{"formula": "rhombohedral Mn2ScInO6", "sg": "R3", "xc": "r2SCAN+U", "Vzz(Sc) [×10²¹ V/m²]": 3.17, "EFG asymmetry parameter η at the Sc site": 0.00, "Sc quadrupolar coupling magnitude [MHz]": 16.9, "highest-frequency Sc NQR line [MHz]": 3.61, "Vzz(In) [×10²¹ V/m²]": 5.10, "EFG asymmetry parameter η at the In site": 0.00}
{"formula": "orthorhombic MnFe2Ge3", "sg": "Cmmm", "xc": "r²SCAN", "Vzz(Mn) [×10²¹ V/m²]": -4.72, "EFG asymmetry parameter η at the Mn site": 0.24, "Mn quadrupolar coupling magnitude [MHz]": 37.7, "highest-frequency Mn NQR line [MHz]": 11.2, "Vzz(Fe) [×10²¹ V/m²]": -4.34, "EFG asymmetry parameter η at the Fe site": 0.16}
{"formula": "Zr6C4Sb", "sg": "Cmcm", "xc": "r²SCAN", "Vzz(Sb) [×10²¹ V/m²]": -6.06, "EFG asymmetry parameter η at the Sb site": 0.63, "Sb quadrupolar coupling magnitude [MHz]": 79.6, "highest-frequency Sb NQR line [MHz]": 22.4}
{"formula": "Ba6Sn2P", "sg": "P21/c", "xc": "r²SCAN", "Vzz(Sn) [×10²¹ V/m²]": 4.01, "EFG asymmetry parameter η at the Sn site": 1, "Vzz(P) [×10²¹ V/m²]": -1.08, "EFG asymmetry parameter η at the P site": 0.70}